Computed values

Ti2TaV3C4 [P-3m1], at 12 GPa | mBEEF | magnetic moment: 0.25 μB/atom
Mg9V10O24 [#2] | r2SCAN+U | magnetic moment: 0.00 μB/atom
VWSi2 [#6] | r²SCAN | magnetic moment: 0.00 μB/atom
Y2AsO [Pmmn] | r²SCAN | magnetic moment: 0.00 μB/atom
Hf5BSb3 [P63/mcm] | r²SCAN | magnetic moment: 0.00 μB/atom
CeMg3 [#225] | r²SCAN | magnetic moment: 0.00 μB/atom
Ba2SrRuO6 [I4/m], -0.5% biaxial strain in the (001) plane | r²SCAN (remark: not the ground state) | magnetic moment: 0.20 μB/atom
Bi4NiNb6Te10 [I-43m] | r2SCAN+rVV10 | magnetic moment: 0.00 μB/atom
Mn4Co8SnPb3 [Pm-3m], -1.6% uniaxial strain along [001] | r²SCAN | magnetic moment: 1.33 μB/atom
Ba4ZrIr2O12 [#166] | r²SCAN (remark: the magnetic order is undecided) | magnetic moment: 0.00 μB/atom
GdCuOSe [#129], uniaxially strained by +1.5% along [100] | HSE06 | magnetic moment: 1.75 μB/atom
TmCuO2 [#13] | r²SCAN (remark: 4f moments left out) | magnetic moment: 0.00 μB/atom
Rb2NiBr4Cl2 [#139] | r2SCAN+U+rVV10 | magnetic moment: 0.03 μB/atom
Cr2SnTe5 [#11] | r2SCAN+rVV10 (remark: the magnetic order is undecided) | magnetic moment: 0.24 μB/atom
La12Co6Si [#204] | r²SCAN | magnetic moment: 0.04 μB/atom
Fe(OH)Cl [#14] | r2SCAN+U+rVV10 | magnetic moment: 0.00 μB/atom
TiMnFe2Ir2Al2 [#115], 100% unlike-species pairs, P-4m2 ordering | PBEsol | magnetic moment: 0.38 μB/atom
CsNaAsCl6 [#149] | r2SCAN+rVV10 | magnetic moment: 0.00 μB/atom
Fe7Ge [C2/m] | r2SCAN+rVV10 | magnetic moment: 2.24 μB/atom
Ni8Ir2Ga [#12] | r²SCAN | magnetic moment: 0.50 μB/atom
Tl3Co2F7 [C2] | r2SCAN+U+rVV10 | magnetic moment: 0.00 μB/atom
Lu15Cu16WO48 [#8] | r2SCAN+U (remark: the magnetic order is undecided) | magnetic moment: 0.04 μB/atom
MnCd7SeTe7 [#25] | r²SCAN | magnetic moment: 0.31 μB/atom
Li2Tl2US4 [#12] | r²SCAN | magnetic moment: 0.22 μB/atom
TaNbSe [P4/nmm] | r2SCAN+rVV10 | magnetic moment: 0.00 μB/atom
LaMnFeP2 [#119] | r²SCAN | magnetic moment: 0.00 μB/atom
FePdPt14 [#38] | r²SCAN | magnetic moment: 0.51 μB/atom
Li3Ta6W2Ir8Al5Sn3 [R3m] | r²SCAN | magnetic moment: 0.00 μB/atom
KYbSe2 (potassium ytterbium selenide) [#166] | r2SCAN+rVV10 | magnetic moment: 0.00 μB/atom
Ti10VCr [#189], periodic 1/1 multilayer | PBEsol | magnetic moment: 0.19 μB/atom
Fe3Si [Fm-3m], +1.2% uniaxial strain along [001] | LDA | magnetic moment: 1.03 μB/atom [experiment: unstrained Fe3Si (DO3, Fm-3m): saturation moment per atom = 1.2 μB (extrapolated to 0 K)]
HfSb2 (hafnium diantimonide) [#129] | r2SCAN+rVV10 | magnetic moment: 0.00 μB/atom